Simulation summary

cadmium selenide (CdSe) in Fm-3m, #225
functional: LDA
average DOS within approximately ±0.2 eV of the Fermi level: 0.364 states/eV per atom
average v_F: 4.162 10⁵ m/s

CoPt2NiSi2 in R3m, #160, (11-20) facet, 7.7-Å-thick slab
functional: LDA
average DOS within approximately ±0.2 eV of the Fermi level: 0.696 states/eV per atom

L12 scandium trialuminide in Pm-3m, #221
functional: LAK
average DOS within approximately ±0.2 eV of the Fermi level: 0.281 states/eV per atom
average v_F: 8.542 10⁵ m/s

A7 antimony
functional: GGA-PBE
remark: doubtful
average DOS within approximately ±0.2 eV of the Fermi level: 0.082 states/eV per atom

CdZn in Fd-3m, #227
functional: GGA-PBE
average DOS within approximately ±0.2 eV of the Fermi level: 0.356 states/eV per atom
average v_F: 16.00 10⁵ m/s

ScIrSi3 in I4mm, #107
functional: r²SCAN
average DOS within approximately ±0.2 eV of the Fermi level: 0.273 states/eV per atom
G_Hill: 45.64 GPa
VRH-averaged elastic modulus E: 123.4 GPa
single-crystal elastic constant C11: 187.8 GPa
single-crystal elastic constant C12: 93.17 GPa
single-crystal elastic constant C13: 111.8 GPa

lutetium diboride (LuB2) in P6/mmm, #191, in the MgB2 lattice
functional: LDA (VWN)
average DOS within approximately ±0.2 eV of the Fermi level: 0.289 states/eV per atom
average v_F: 6.917 10⁵ m/s

TaNb2 in Fd-3m
functional: r²SCAN
average DOS within approximately ±0.2 eV of the Fermi level: 0.706 states/eV per atom
G_Hill: 59.75 GPa
VRH-averaged elastic modulus E: 162.2 GPa
single-crystal elastic constant C11: 281.7 GPa
single-crystal elastic constant C12: 143.8 GPa
single-crystal elastic constant C44: 54.30 GPa